Calculated properties

Calculations on tetragonal RhCoAl2 (P4/mmm) with r²SCAN+rVV10 yield a magnetic moment of 0.35 μB per formula unit.

With r2SCAN meta-GGA, we obtain for tetragonal K3VSe4 (I-42m) a magnetic moment of 0.00 μB per formula unit.

Calculations on monoclinic P2SeS2 (Cm) with r²SCAN+rVV10 yield a magnetic moment of 0.00 μB per formula unit.

Calculations on Na2IrNi (R3m) with optB88-vdW (remark: another spin order may be lower) yield a magnetic moment of 0.94 μB per formula unit.

With SCAN+rVV10, we obtain for tetragonal Zr2MnFeIr2Al2 (P-4m2) (remark: another spin order may be lower) a magnetic moment of 4.33 μB per formula unit.

With DFT (PBEsol), we obtain for cubic Sr2MnReO6 (Fm-3m) (remark: doubtful) a magnetic moment of 1.47 μB per formula unit.

Calculations on monoclinic Ga2AlAsTe2Se (Cm) with r²SCAN+rVV10 yield a magnetic moment of 0.00 μB per formula unit.

With r²SCAN+U+rVV10, we obtain for trigonal Ni3SnO5 (P3) a magnetic moment of 0.00 μB per formula unit.